monoclinic O8Ta2W (Cm) | r2SCAN meta-GGA | unit-cell volume: 304.0 Å³ | number of formula units Z: 2
monoclinic CuF8K2Rb (P2/m) | r2SCAN meta-GGA | volume of the conventional unit cell: 190.1 Å³ | number of formula units Z: 1
monoclinic Ru2SSb2Te (P2_1) | PET-OMat-S (machine-learned potential) | unit cell volume: 249.0 Å³ | number of formula units Z: 2
hcp niobium (P6_3/mmc) | DFT (PBE) | unit cell volume (2 atoms): 37.23 Å³ | volume per atom: 18.61 Å³
hcp Cr (P63/mmc) | DFT (PBEsol) | cell volume V: 22.98 Å³ | number of atoms in the cell: 2
NaLiZr2S5 (C2/m) | r²SCAN+rVV10 | volume of the conventional unit cell: 766.8 Å³ | number of formula units Z: 4 | volume per atom: 21.30 Å³
hexagonal Pt6Si6Zr (P6/mmm) | DFT (PBEsol) | cell volume (Z = 1): 199.9 Å³
tetragonal LaNbRu3Ta (I4/mmm) | r²SCAN+SOC | cell volume: 430.8 Å³ | number of atoms in the cell: 24 | volume per atom: 17.95 Å³
triclinic Al2Li2O16TeW3 (P1) | r2SCAN meta-GGA | volume of the unit cell (Z = 1): 245.5 Å³
rhombohedral CoCu3Ni4O8 (R-3m) | CHGNet 0.3.0 (machine-learned potential) | cell volume V (hexagonal axes, 48 atoms): 531.0 Å³
orthorhombic AlHO2 (Cmc2_1) | PBE+D3 | cell volume: 127.7 Å³ | number of atoms in the cell: 16 | volume per atom: 7.983 Å³
trigonal BaFe3O9Sr2 (P-3m1) | PET-OMat-S (machine-learned potential) | conventional cell volume: 184.3 Å³ | number of atoms in the cell: 15
hexagonal HfS8TaW2 (P-6m2) | PBE+D3(BJ) | volume of the unit cell (12 atoms): 223.9 Å³
monoclinic HgTe3Zn2 (Cc) | r2SCAN meta-GGA | cell volume V: 735.6 Å³ | number of formula units Z: 4
monoclinic Ge3In4PbTe4 (Pm) | HSE06+D3(BJ) | volume of the conventional unit cell: 372.7 Å³ | number of formula units Z: 1
cubic F6HgRb2 (Fm-3m) | r2SCAN meta-GGA | unit cell volume: 657.0 Å³ | number of formula units Z: 4